First-principles data

Ga2PTe in P-3m1; r²SCAN; conventional cell volume: 207.3 Å³; number of atoms in the cell: 8; volume per atom: 25.91 Å³